Simulation summary

According to r²SCAN+rVV10, P63/m Nb3Se4(10-10) on Im-3m Na(110) has an interface separation energy of 1.17 J/m^2, a shortest nearest-neighbour distance across the interface of 2.85 Å and an interfacial contact potential of 2.06 eV. According to r²SCAN+rVV10, a film of F4̄3m ZnTe(110) on R3̄m RbPrSe₂(101̄4) has an interface separation energy of 0.40 J/m^2, a shortest nearest-neighbour distance across the interface of 2.51 Å and an interface dipole (ID) of 1.25 eV. At the r²SCAN+rVV10 level, a film of Pm3̄n V₃Sb(110) on Pnma NiSi(001) shows an interface separation energy of 5.01 J/m^2, a shortest nearest-neighbour distance across the interface of 2.35 Å and an interfacial contact potential of -0.792 eV. At the r²SCAN+rVV10 level, F-43m ZnSe(110) on Pnma Sb2S3(100) shows an interface separation energy of 0.254 J/m^2, a shortest nearest-neighbour distance across the interface of 2.53 Å and an interface dipole (ID) of 0.950 eV.